Simulation summary

PBEsol run on orthorhombic Mg1 Mn4 Se6 Zn1 in Amm2 (remark: another spin order may be lower) finished: total magnetic moment = 19.72 μB/formula unit
r2SCAN+U run on monoclinic Cu1 Mn2 O5 in C2/c finished: total magnetic moment = 5.00 μB/formula unit
r2SCAN+U run on Na2CaVO(PO4)2 in Pnma finished: total magnetic moment = 1.00 μB/formula unit
r²SCAN run on enargite Cu3AsS4 finished: total magnetic moment = 0.00 μB/formula unit
LDA run on tetragonal La2 Mn1 Ni3 Pb4 in P-4m2 (remark: not the ground state) finished: total magnetic moment = 3.50 μB/formula unit
PBE run on trigonal Ba1 F6 Pb2 in P-3m1 finished: total magnetic moment = 0.00 μB/formula unit
rev-vdW-DF2 run on ReMoTe4 in P-6m2 finished: total magnetic moment = 0.42 μB/formula unit
r²SCAN run on cubic B1 Sc3 Sn1 in Pm-3m finished: total magnetic moment = 0.00 μB/formula unit
r²SCAN run on orthorhombic Fe2 Ni2 Pd1 Pt3 in Cmmm (remark: another spin order may be lower) finished: total magnetic moment = 10.09 μB/formula unit
HSE06 run on Na2MgGeO4 in I-4 finished: total magnetic moment = 0.00 μB/formula unit
PBE run on RuP4 in C2/c finished: total magnetic moment = 0.00 μB/formula unit
r2SCAN+rVV10 run on Cs2NpO2S2 in C2/m finished: total magnetic moment = 0.00 μB/formula unit
PBE run on hexagonal B5 W1 in P-6m2 finished: total magnetic moment = 0.00 μB/formula unit
r²SCAN run on K2TeSe2 in Imm2 finished: total magnetic moment = 0.00 μB/formula unit
r²SCAN run on monoclinic Ni4 Rh2 Zn1 in C2/m finished: total magnetic moment = 4.40 μB/formula unit
r²SCAN run on orthorhombic Cu2 Ni1 Pd3 in Cmmm finished: total magnetic moment = 1.57 μB/formula unit